{"compound": "AlGa3N4", "space_group": "P-43m, cubic", "method": "r2SCAN+D3(BJ)", "remark": "doubtful: it includes the strain energy of another functional's geometry", "enthalpy of mixing ΔH_mix from the F-43m end members AlN and GaN [meV atom⁻¹]": 0.361}